Formula  Space group  Theory  Remark  Result
ZrPdIn  No. 189  r²SCAN+rVV10  -  unit-cell volume 172.9 Å³; number of formula units Z 3
Li2PuAu2Sb2  No. 166  r²SCAN  -  unit-cell volume (hexagonal axes) 440.4 Å³; number of atoms in the cell 21; volume per atom 20.97 Å³
HgZnTe2  P-4m2  r²SCAN  -  unit-cell volume 127.1 Å³; number of formula units Z 1
In2PAs  No. 115  r²SCAN+rVV10  -  unit-cell volume 107.2 Å³; number of formula units Z 1; volume per atom 26.80 Å³
RePt9  No. 187  GGA-PBEsol  -  unit-cell volume (Z = 1) 151.2 Å³
Cu2MnTiO6  No. 10  r²SCAN+U  -  unit-cell volume (Z = 6) 612.0 Å³
Cu2CdGeSe2Te2  No. 42  optPBE-vdW  -  unit-cell volume 869.6 Å³; number of formula units Z 4
ordered Hf0.5Zr0.5O2  No. 119  PBE+U  -  unit-cell volume (12 atoms) 173.7 Å³
ZnIn2S2TeSe  P1  SevenNet-l3i5 (machine-learned potential)  -  unit-cell volume (7 atoms) 199.3 Å³
Zn3SeTe2  P3m1  PET-OMat-S (machine-learned potential)  -  unit-cell volume 165.4 Å³; number of atoms in the cell 6; volume per atom 27.57 Å³
CsRbNa2Ti2O6  Amm2  DFT-LDA  -  unit-cell volume 348.5 Å³; number of formula units Z 2
Sb2OS2  No. 12  PET-OMAD-S+D3(BJ) (machine-learned potential)  -  unit-cell volume 394.9 Å³; number of formula units Z 4; volume per atom 19.74 Å³
NbSSe  No. 160  GFN1-xTB (tight binding)  doubtful: it relaxed to a cell whose proportions differ from the given one's by over 8%  unit-cell volume (hexagonal axes) 302.9 Å³; number of atoms in the cell 18; volume per atom 16.83 Å³
ordered Mg5Al1.5In0.5  No. 8  PET-MAD-S 1.6 (machine-learned potential)  -  unit-cell volume (28 atoms) 603.4 Å³
Li4Ag  I4/m  SOGGA  -  unit-cell volume (Z = 2) 166.3 Å³; volume per atom 16.63 Å³
NaMn2F6  P42/mnm  GGA-PBE  -  unit-cell volume 236.3 Å³; number of atoms in the cell 18; volume per atom 13.13 Å³